Computed values

Within DFT-r2SCAN, MgAl2S4 (Cmcm) is found to have a mean linear thermal expansion coefficient at 300 K within the full quasi-harmonic approximation (r2SCAN) of 7.4 ppm/K and an absolute ratio of negative- to positive-Grüneisen mode contributions to thermal expansion at 300 K, calculated with r²SCAN of 10 %.